When AgYBaSe2S (Cmcm) is calculated with r2SCAN+rVV10, the nearest-neighbour bond length d(Ag–S) is 2.54 Å, the nearest-neighbour bond length d(Ag–Se) is 2.60 Å, the nearest-neighbour bond length d(Y–S) is 2.80 Å and the nearest-neighbour bond length d(Ba–S) is 3.15 Å.
We ran DFT (r2SCAN) on K5In3F14 (P4/mnc) and found that its nearest-neighbour bond length d(In–F) is 2.06 Å and its nearest-neighbour bond length d(K–F) is 2.57 Å.
We ran DFT (r2SCAN) on Cu3Pd12Nb (P4/mmm) and found that its nearest-neighbour bond length d(Pd–Cu) is 2.70 Å, its closest Pd–Pd contact distance is 2.70 Å and its nearest-neighbour bond length d(Nb–Pd) is 2.74 Å.
When AuAgTi2 (P4mm) is calculated with DFT (r2SCAN), the nearest-neighbour bond length d(Ti–Au) is 2.73 Å and the nearest-neighbour bond length d(Ti–Ag) is 2.77 Å.